Crystal, Space group, Method, Calculated energy gap [eV]
Sr3BiRhO6, "R-3c, no. 167", HSE06, 3.04